Calculated properties

nickel oxalate (No. 14) | r2SCAN+U | absolute ratio of negative- to positive-Grüneisen mode contributions to thermal expansion at 300 K, calculated with r²SCAN+U 0.00 % | product of the modulus of elasticity E and the squared mean coefficient of linear thermal expansion at 300 K from r2SCAN with a Hubbard U correction 36.7 J/(m³ K²)